DFT results

Formula, Symmetry, System, Method, Remark, Result, experiment
K2Mg4Bi2TeSe, No. 4, -, r²SCAN+rVV10, -, magnetic moment per atom 0.0 μB/atom, -
Y2Co2In, Immm, -, HSE, doubtful, formation enthalpy -0.4 eV atom⁻¹, -
NiTi, P21/m, "(001) surface, 4.6 Å film", HSE, doubtful: it includes the strain energy of another functional's geometry, specific surface energy 1.9 J/m², -
Sr4ZnGa3, No. 25, -, r²SCAN, -, formation enthalpy -0.4 eV atom⁻¹, -
BaCaCuO3 (100) surface, No. 12, "top layer BaCaO2, then Cu2O2", r²SCAN, -, half the trace of the surface stress tensor (tensile positive) 2.2 N/m, -
ScMgHf, No. 129, -, r²SCAN, -, mean atoms-in-molecules (AIM) basin volume for Sc 15.7 Å^3; mean atoms-in-molecules (AIM) basin volume for Mg 24.8 Å^3; mean atoms-in-molecules (AIM) basin volume for Hf 28.4 Å^3, -
Ag3Au2Zn2, No. 166, -, r²SCAN, -, ρ 12.17 g/cm3; E_hull (compound itself excluded from the hull) 91 meV/atom; cohesive energy 2.68 eV atom⁻¹; density of states at the Fermi energy 0.24 per eV per atom, -
K2ZnSiO4, Pca21, -, r²SCAN shifted to the HSE06 gap, -, long-wavelength index of refraction 1.63; electronic contribution to the dielectric constant 2.64; index of refraction n for 589 nm light 1.64; long-wavelength Δn 0.004; birefringence Δn at 589 nm 0.004; Abbe coefficient 60, K2ZnSiO4 (isometric): refractive index = 1.622 (at 589 nm)
WMo6Cr, No. 123, -, r²SCAN, -, logarithmic volume derivative of the magnetic moment 9.16; bulk modulus 251 GPa, -
BaSiClF5, No. 107, -, PET-MAD-S 1.6+D3(BJ) (machine-learned potential), -, maximum zone-centre vibrational frequency of the computational cell 749.9 cm^-1, -
Tl4PbI6, No. 55, -, r²SCAN+rVV10, -, electric field gradient Vzz at Pb -4.52 ×10²¹ V/m²; lead electric field gradient (EFG) asymmetry parameter 0.23, -
RbZn2F6, No. 162, -, r²SCAN, -, free-carrier plasma energy without interband screening 0.35 eV; smallest principal Drude plasma energy ħω_p 0.07 eV; lowest plasmon energy 0.80 eV; extent of the optically clear region above the plasmon energy 0.34 eV; solar absorptance of an opaque sample 82 %; VLT (10 nm film) 81 %, -
Cs3ThI7, No. 8, -, r²SCAN+rVV10, -, calculated band gap 2.8 eV, -
BeSnN2, No. 33, evaluated at temperature T = 600 K, r²SCAN, -, phononic part of the thermal conductivity for heat flow along the crystallographic a axis 6.9 W m-1 K-1; lattice contribution to the b-axis thermal conductivity 8.4 W m-1 K-1; κL along c 8.5 W m-1 K-1, -
Ba2CuTe2F2, P-4m2, -, r²SCAN+rVV10, -, free-carrier plasma energy without interband screening 2.13 eV; smallest principal Drude plasma energy ħω_p 0.44 eV; lowest plasmon energy 1.06 eV; extent of the optically clear region above the plasmon energy 0.30 eV; solar absorptance of an opaque sample 78 %; VLT (10 nm film) 82 %, -
Y6As5P, No. 12, -, r²SCAN, -, Y–P nearest-neighbor distance 2.87 Å; Y–As nearest-neighbor distance 2.90 Å, -
VCrP2, No. 164, -, r²SCAN, -, elastic modulus c11 195 GPa; elastic modulus c12 42.9 GPa; elastic modulus c13 85.9 GPa; elastic modulus c33 287 GPa; elastic modulus c44 162 GPa; elastic modulus c14 5.4 GPa, -
Ba4In6O13, Iba2, -, r²SCAN, -, vibrational free energy at 50 K 49 meV/atom; vibrational free energy at 100 K 46 meV/atom; vibrational free energy at 200 K 32 meV/atom; vibrational free energy at 298 K 8 meV/atom; vibrational free energy at 600 K -103 meV/atom; vibrational free energy at 1000 K -307 meV/atom, -
Cu3ZnGe, R-3m, -, r²SCAN, -, electric field gradient Vzz at Cu -1.84 ×10²¹ V/m²; copper electric field gradient (EFG) asymmetry parameter 0.57; size of the Cu NMR quadrupolar coupling CQ 9.78 MHz; highest-frequency Cu NQR line 5.15 MHz; electric field gradient Vzz at Zn 5.96 ×10²¹ V/m²; zinc electric field gradient (EFG) asymmetry parameter 0.00, -
Pbca PdS2(001) on R-3m SrCN2(01-12), -, -, r²SCAN+rVV10, -, work of separation 0.37 J/m²; closest atomic contact across the interface 2.87 Å; interfacial dipole energy 0.43 eV, -
B2 CoAl, Pm-3m, -, PBE0, -, elastic stiffness c33 266 GPa; elastic stiffness c44 147 GPa; elastic stiffness c66 147 GPa, -
C3H3O3N2Br, No. 11, -, HSE, -, calculated band gap 4.1 eV, -
ZrTaSe4, No. 10, -, r²SCAN+rVV10, -, mean Li half-cell voltage on discharge to 0.05 V 1.19 V; lithium storage capacity with a lower cutoff voltage of 0.05 V 365 mAh/g; ΔV/V0 after Li uptake to a lower cutoff of 0.05 V 79 %, -
Ta4Ni2C, No. 227, -, r²SCAN, -, Ta 5d projected DOS at the Fermi level (states/eV per Ta atom) 1.01; Ni 3d projected DOS at the Fermi level (states/eV per Ni atom) 0.81; C 2p projected DOS at the Fermi level (states/eV per C atom) 0.11, -
pretulite (ScPO4), -, lithium at an interstitial site (Li_i), r²SCAN with HSE06 band edges, further charges may be stable, luminescence band width at room temperature for capture of a hole by the defect with charge 0 0.70 eV, -
BaRuO3, No. 156, -, HSE, -, maximum absolute local magnetic moment on Ru (atomic-sphere integration) 0.82 μ_B; maximum absolute local magnetic moment on O (atomic-sphere integration) 0.11 μ_B, -
P42/mnm TaO2(100) on Pnma SnSe(100), -, -, r²SCAN+rVV10 with HSE06 band edges, this method failed a lab check: a barrier's change between two metals on one substrate, electron injection barrier -0.132 eV; hole injection barrier 1.12 eV, -
BCl3, No. 176, -, r²SCAN+rVV10, -, rate of change of the band gap with pressure -234 meV/GPa; calculated band gap volume deformation potential 1.89 eV; calculated V(∂Eg^dir/∂V) 0.82 eV; bulk modulus 8.1 GPa, -
ordered Si0.5Ge0.25Sn0.25, No. 42, at 1 GPa, HSE, -, calculated band gap 0.4 eV, -
Cu6Zn2Ge, P-1, -, r²SCAN, -, ε1 at 633 nm -17; imaginary permittivity ε″ at 633 nm 12, -
A-La2O3, -, silicon incorporated on the lanthanum sublattice neighboring strontium incorporated on the lanthanum sublattice (Si_La–Sr_La), PBE0, the host may rearrange around Si_La–Sr_La(+2); the host may rearrange around Sr_La(+1), association energy (energy cost of separating the pair) for Si_La⁺ + Sr_La⁺ → (Si_La–Sr_La)²⁺ 0.86 eV, -
Mn3FeCr8O16, No. 8, -, r²SCAN+U, -, energy above the convex hull 0.0 meV/atom; ρ 4.94 g/cm3, -